Calculated properties

[r2SCAN+rVV10] thorium nitride bromide (P4/nmm, no. 129): unit cell volume (6 atoms) = 127.1 Å³